At the r2SCAN level, GaAgSr2F8 (No. 12) shows a field gradient Vzz (Ga) of -1.50 ×10²¹ V/m², a field gradient's asymmetry (Ga) of 0.99, a quadrupole coupling size (Ga) of 6.20 MHz and a highest NQR line (Ga) of 3.57 MHz.
At the r2SCAN+U level, Cu2YSrBaTlO7 (No. 6) shows a field gradient Vzz (Sr) of -4.23 ×10²¹ V/m², a field gradient's asymmetry (Sr) of 0.05, a quadrupole coupling size (Sr) of 31.2 MHz, a highest NQR line (Sr) of 5.20 MHz, a field gradient Vzz (Y) of -2.11 ×10²¹ V/m² and a field gradient's asymmetry (Y) of 0.08.
According to r2SCAN, AuNiV4C2 (No. 187) has a field gradient Vzz (Ni) of 1.02 ×10²¹ V/m², a field gradient's asymmetry (Ni) of 0.00, a quadrupole coupling size (Ni) of 4.01 MHz, a highest NQR line (Ni) of 2.00 MHz and a field gradient's asymmetry (C) of 0.00.
According to r2SCAN, RhNi3Fe2 (No. 65) has a field gradient Vzz (Fe) of 2.83 ×10²¹ V/m², a field gradient's asymmetry (Fe) of 0.24, a field gradient Vzz (Rh) of -0.77 ×10²¹ V/m² and a field gradient's asymmetry (Rh) of 0.01.
At the r2SCAN level, PdRh2MgSc4 (No. 166) shows a field gradient Vzz (Mg) of -0.35 ×10²¹ V/m², a field gradient's asymmetry (Mg) of 0.00, a quadrupole coupling size (Mg) of 1.67 MHz, a highest NQR line (Mg) of 0.500 MHz, a field gradient Vzz (Rh) of -0.46 ×10²¹ V/m² and a field gradient's asymmetry (Rh) of 0.00.
At the r2SCAN level, TiFe2Ni (P4/mmm) shows a field gradient Vzz (Ni) of -2.28 ×10²¹ V/m², a field gradient's asymmetry (Ni) of 0.00, a quadrupole coupling size (Ni) of 8.95 MHz and a highest NQR line (Ni) of 4.47 MHz.
According to r2SCAN+rVV10, La4GeTeSe2 (No. 10) has a field gradient Vzz (Ge) of -0.83 ×10²¹ V/m², a field gradient's asymmetry (Ge) of 0.61, a quadrupole coupling size (Ge) of 3.96 MHz, a highest NQR line (Ge) of 0.639 MHz, a field gradient Vzz (Te) of -2.58 ×10²¹ V/m² and a field gradient's asymmetry (Te) of 0.83.
According to r2SCAN, RbBe2(BO3)F2 (R-3c) has a field gradient Vzz (Rb) of 4.88 ×10²¹ V/m², a field gradient's asymmetry (Rb) of 0.00, a quadrupole coupling size (Rb) of 15.7 MHz, a highest NQR line (Rb) of 7.87 MHz, a field gradient Vzz (Be) of -0.164 ×10²¹ V/m² and a field gradient's asymmetry (Be) of 0.00.
According to r2SCAN, IrCeRa2O6 (No. 225) has a field gradient Vzz (Ra) of 0.00 ×10²¹ V/m², a field gradient Vzz (Ce) of 0.00 ×10²¹ V/m², a field gradient Vzz (Ir) of 0.00 ×10²¹ V/m², a field gradient Vzz (O) of 6.79 ×10²¹ V/m², a field gradient's asymmetry (O) of 0.00 and a quadrupole coupling size (O) of 4.20 MHz.
According to r2SCAN, Ga2AgMg (No. 15) has a field gradient Vzz (Mg) of -0.55 ×10²¹ V/m², a field gradient's asymmetry (Mg) of 0.12, a quadrupole coupling size (Mg) of 2.66 MHz, a highest NQR line (Mg) of 0.796 MHz, a field gradient Vzz (Ag) of -7.07 ×10²¹ V/m² and a field gradient's asymmetry (Ag) of 0.85.
At the r2SCAN level, Sn2La6CN (No. 225) shows a field gradient Vzz (La) of -31.9 ×10²¹ V/m², a field gradient's asymmetry (La) of 0.00, a quadrupole coupling size (La) of 159 MHz, a highest NQR line (La) of 34.1 MHz, a field gradient Vzz (Sn) of 0.00 ×10²¹ V/m² and a field gradient Vzz (C) of 0.00 ×10²¹ V/m².
According to r2SCAN, α-cristobalite-type beryllium fluoride has a field gradient Vzz (Be) of 0.027 ×10²¹ V/m², a field gradient's asymmetry (Be) of 0.95, a quadrupole coupling size (Be) of 0.035 MHz, a highest NQR line (Be) of 0.020 MHz, a field gradient Vzz (F) of 9.88 ×10²¹ V/m² and a field gradient's asymmetry (F) of 0.23.
At the r2SCAN level, Sm2GeB2O8 (Pbcn) shows a field gradient Vzz (Ge) of -6.07 ×10²¹ V/m², a field gradient's asymmetry (Ge) of 0.32, a quadrupole coupling size (Ge) of 28.8 MHz, a highest NQR line (Ge) of 4.75 MHz, a field gradient Vzz (B) of -0.61 ×10²¹ V/m² and a field gradient's asymmetry (B) of 0.32.
According to r2SCAN, CuPd2Ca2 (No. 43) has a field gradient Vzz (Ca) of 2.14 ×10²¹ V/m², a field gradient's asymmetry (Ca) of 0.83, a quadrupole coupling size (Ca) of 2.11 MHz, a highest NQR line (Ca) of 0.419 MHz, a field gradient Vzz (Pd) of -12.7 ×10²¹ V/m² and a field gradient's asymmetry (Pd) of 0.30.
According to r2SCAN, Y2NbRuSi2 (P-4m2) has a field gradient Vzz (Ru) of 5.06 ×10²¹ V/m², a field gradient's asymmetry (Ru) of 0.00, a quadrupole coupling size (Ru) of 56.3 MHz, a highest NQR line (Ru) of 16.9 MHz, a field gradient Vzz (Si) of 1.99 ×10²¹ V/m² and a field gradient's asymmetry (Si) of 0.68.
At the r2SCAN level, NaSn2(PO4)3 (R-3c) shows a field gradient Vzz (P) of 0.72 ×10²¹ V/m² and a field gradient's asymmetry (P) of 0.13.